First-principles data

When tetragonal Na$_{2}$ClI (I$\bar{4}$2d, No. 122) is calculated with HSE06+BSE, the binding energy of the first direct exciton is 0.899 eV, the spectral position of the lowest-energy bright exciton is 3.828 eV and the real part of the complex refractive index at 589 nm with excitonic effects is 1.789.